DFT results

Calculations on NaPt2O4 (space group P-1) with r2SCAN+rVV10 yield a total magnetic moment of 0.00 μB/formula unit.

With DFT (r2SCAN), we obtain for PmPd2Tl (space group #225) (remark: 4f moments left out) a total magnetic moment of 0.00 μB/formula unit.